formula; symmetry; case; theory; remark; thermoelectric power at 900 K and a carrier density of 1e+18 cm⁻³ [μV K⁻¹]; thermoelectric power at 900 K and a carrier density of 1e+19 cm⁻³ [μV K⁻¹]; thermoelectric power at 900 K and a carrier density of 1e+20 cm⁻³ [μV K⁻¹]; thermoelectric power at 900 K and a carrier density of 1e+21 cm⁻³ [μV K⁻¹]
Ag2CdO4; I41/amd; valence-band holes; HSE06+SOC; -; 859; 661; 462; 264
Al2Te5; C2/m; holes; r2SCAN+SOC; The undoped crystal's own electrons and holes change the coefficient by 10 μV/K or more up to 10¹⁸ per cm³ at 900 K, and the second set's often at heavier doping and lower temperature too. Those values hang on the gap, and on giving electrons and holes the same relaxation time. r2SCAN usually makes a gap too narrow. HSE06 gives these bands a gap of 1.38 eV; 670; 505; 310; 128
lead tetroxide; P42/mbc; valence-band holes; HSE06+SOC; -; 756; 558; 359; 161
Lu2MoO6; C2/c; electrons in the conduction band; r2SCAN+SOC; The electrons are so heavy that they may hop rather than move in bands, which the calculation assumes; -783; -585; -386; -188